Calculations on a vacant Cu site in AlCuTeS [Cc] (at the chemical potential limit most favorable to the defect) with r2SCAN with HSE06 band edges yield a formation energy with Fermi level in mid gap of -0.32 eV.
Calculations on interstitial Pd in Ca2PdO4 [Pbam] (in equilibrium with the phases into which the crystal would decompose) with r2SCAN with HSE06 band edges yield a formation energy with Fermi level in mid gap of 3.87 eV.
Calculations on interstitial S in CaIn2S4 [Cccm] (in the growth that favours it most) with r2SCAN with HSE06 band edges (remark: further charges may be stable) yield a formation energy with Fermi level in mid gap of 1.25 eV.
With r2SCAN+rVV10 with HSE06 band edges, we obtain for a Mg interstitial defect in molybdenite (molybdenum(IV) sulfide) [P63/mmc] (at the chemical potential limit most favorable to the defect) (remark: further charges may be stable) a formation energy with Fermi level in mid gap of 1.71 eV.
Calculations on a vacant Sb site in half-Heusler PdScSb (at the chemical potential limit most favorable to the defect) with r2SCAN with HSE06 band edges (remark: further charges may be stable) yield a formation energy with Fermi level in mid gap of 3.02 eV.
Calculations on interstitial H in beta-TeO2 [Pbca] (in the growth that favours it most) with r2SCAN+rVV10 with HSE06 band edges (remark: further charges may be stable) yield a formation energy with Fermi level in mid gap of 0.43 eV.
Calculations on Cr incorporated on the In sublattice in InCdPSe [R3m] (at the chemical potential limit most favorable to the defect) with r2SCAN+rVV10 with HSE06 band edges (remark: further charges may be stable) yield a formation energy with Fermi level in mid gap of 1.68 eV.
With r2SCAN with HSE06 band edges, we obtain for a Si antisite on the Zn site in ZnSiAsP [Cc] (at the chemical potential limit most favorable to the defect) a formation energy with Fermi level in mid gap of 1.34 eV.
Calculations on N incorporated on the Se sublattice in CdCu2SiTe2Se2 [Fmm2] (at the chemical potential limit most favorable to the defect) with r2SCAN+rVV10 with HSE06 band edges yield a formation energy with Fermi level in mid gap of 2.87 eV.
Calculations on La vacancy in SrLaInO4 [Pca21] (in the growth that favours it most) with r2SCAN with HSE06 band edges yield a formation energy with Fermi level in mid gap of 1.03 eV.
Calculations on a H interstitial defect in half-Heusler RuNbSb [F-43m] (at the chemical potential limit most favorable to the defect) with r2SCAN with HSE06 band edges yield a formation energy with Fermi level in mid gap of 1.19 eV.
Calculations on O incorporated on the As sublattice in ordered Ga0.875Al0.125As [F-43m] (16e site, x = 0.38, y = 0.38, z = 0.38, in the growth limit that most favours the defect) with r2SCAN with HSE06 band edges yield a formation energy with Fermi level in mid gap of 3.71 eV.
Calculations on I incorporated on the Te sublattice in ordered BeTe0.75Se0.25 [P-4m2] (Wyckoff position 2f (0.5, 0.5, 0.26), growth conditions most favorable for the defect) with r2SCAN with HSE06 band edges yield a formation energy with Fermi level in mid gap of 1.24 eV.
With r2SCAN+rVV10 with HSE06 band edges, we obtain for La incorporated on the Hg sublattice in wurtzite-stannite SnHgAg2Se4 (at the chemical potential limit most favorable to the defect) a formation energy with Fermi level in mid gap of 0.93 eV.
With r2SCAN+rVV10 with HSE06 band edges, we obtain for Mg on In's site in HgIn4As4Se [R3m] (site 3a at 0 0 0.6, in the growth that favours it most) a formation energy with Fermi level in mid gap of 1.42 eV.
Calculations on Er on Ca's site in SrCaMgSbAs [Cmc21] (in the growth that favours it most) with r2SCAN+rVV10 with HSE06 band edges yield a formation energy with Fermi level in mid gap of 0.51 eV.